DFT results

compound  symmetry  case  method  remark  result
InV3C  Cmcm, No. 63  -  r2SCAN meta-GGA  -  convex hull distance ΔE_hull 94 meV/atom; crystal binding energy relative to isolated atoms 5.08 eV atom⁻¹; electronic DOS g(EF) 0.34 per eV per atom; unrenormalised electronic heat capacity coefficient 4.00 mJ/(mol K²); ρ 6.79 g/cm3
Cu9In4 alloyed with Au at 11 of 36 Cu positions and Sn at 3 of 16 In positions  -  -  r2SCAN meta-GGA  it fails the test of stability  reaction volume change ΔV/V0 (elements → compound) -7.73 %; enthalpy of formation from the elements -0.0631 eV/atom; energy relative to competing phases 0.081 eV/atom
ZnAu2MgBa  I-4m2, No. 119  -  r2SCAN meta-GGA  -  convex hull distance ΔE_hull 21 meV/atom; crystal binding energy relative to isolated atoms 3.01 eV atom⁻¹; electronic DOS g(EF) 0.40 per eV per atom; unrenormalised electronic heat capacity coefficient 4.70 mJ/(mol K²); ρ 8.63 g/cm3; ΔHf (incl. SOC) -0.610 eV atom⁻¹
CoIn2  I4/mcm  -  PBEsol+DMFT  -  linear specific heat coefficient γ 6.159 mJ/(mol K²)
GaLaSr2S5  P2_1/c, No. 14  -  PET-MAD, harmonic, at constant volume, on a structure that the potential relaxed and DFT didn't  -  harmonic phonon heat capacity at 298 K calculated with a machine-learned potential 208.8 J/(mol K)
TaReSi  P-62m  -  r2SCAN+rVV10, harmonic, at constant volume  -  molar heat capacity at constant volume at 298 K (harmonic, r²SCAN) 66.6 J/(mol K)
CoHfGe2  Pbam, No. 55  double counting: fixed, bands: r2scan, kelvin: 600  r2SCAN+DMFT at 600 K with a fixed double counting  -  proportion of states on the magnetic ions at the poorer edge of the DMFT band gap, defined as 0 if the gap is absent or set by a broad band 0.00 %; electronic heat capacity coefficient by DMFT 8.96 mJ/(mol K²)
PdSn  -  -  r2SCAN meta-GGA  -  reaction volume change ΔV/V0 (elements → compound) -8.48 %; enthalpy of formation from the elements -110.94 kJ/mol; energy relative to competing phases -14.68 kJ/mol; Young's modulus E 109.400 GPa; volume modulus of elasticity 109.6 GPa; isotropic shear modulus G 41.0 GPa
LaSiF7  P2_1/c, No. 14  -  r2SCAN meta-GGA  -  lattice vibrational entropy at 50 K 18.0 J/(mol K); lattice vibrational entropy at 100 K 57.6 J/(mol K); lattice vibrational entropy at 200 K 134.1 J/(mol K); lattice vibrational entropy at 298 K 198.0 J/(mol K); lattice vibrational entropy at 600 K 333.9 J/(mol K); lattice vibrational entropy at 1000 K 442.8 J/(mol K)
PdDyGe  Pmmn, No. 59  -  r2SCAN meta-GGA  -  convex hull distance ΔE_hull 0.0 meV/atom; electronic DOS g(EF) 0.31 per eV per atom; unrenormalised electronic heat capacity coefficient 2.19 mJ/(mol K²); ρ 9.81 g/cm3
AgBa4I2Br  P2/m, No. 10  -  r2SCAN+rVV10  -  convex hull distance ΔE_hull 35 meV/atom; crystal binding energy relative to isolated atoms 3.37 eV atom⁻¹; electronic DOS g(EF) 0.51 per eV per atom; unrenormalised electronic heat capacity coefficient 9.60 mJ/(mol K²); ρ 5.07 g/cm3; ΔHf (incl. SOC) -1.304 eV atom⁻¹
nickel monogermanide (NiGe)  P6_3/mmc, No. 194  -  r2SCAN meta-GGA  -  convex hull distance ΔE_hull 28 meV/atom; crystal binding energy relative to isolated atoms 4.50 eV atom⁻¹; electronic DOS g(EF) 0.44 per eV per atom; unrenormalised electronic heat capacity coefficient 2.08 mJ/(mol K²); ρ 7.93 g/cm3
CaMg4Au2  P42/mnm  -  r2SCAN meta-GGA  -  convex hull distance ΔE_hull 19 meV/atom; crystal binding energy relative to isolated atoms 2.78 eV atom⁻¹; electronic DOS g(EF) 0.38 per eV per atom; unrenormalised electronic heat capacity coefficient 6.30 mJ/(mol K²); ρ 5.75 g/cm3; ΔHf (incl. SOC) -0.537 eV atom⁻¹
Co2RbP2  I4/mmm, No. 139  on the lattice of CsCo2P2  PBEsol+DMFT  -  linear specific heat coefficient γ 6.240 mJ/(mol K²)
MgZnO2  Pna21  -  a learned potential, harmonic, on a structure that the potential relaxed and DFT didn't  -  upper-to-lower edge frequency ratio of the lowest phonon band gap (machine-learning potential, 1 if no gap) 1.11; ZPE (MLIP) 69.4 meV/atom; vibrational entropy at 298 K from a machine-learning potential 70.4 J/(mol K)
CsCrO3Cl  Pnma  -  r2SCAN meta-GGA  -  lattice vibrational entropy at 50 K 40.2 J/(mol K); lattice vibrational entropy at 100 K 86.4 J/(mol K); lattice vibrational entropy at 200 K 150.6 J/(mol K); lattice vibrational entropy at 298 K 195.6 J/(mol K); lattice vibrational entropy at 600 K 285.6 J/(mol K); lattice vibrational entropy at 1000 K 357.6 J/(mol K)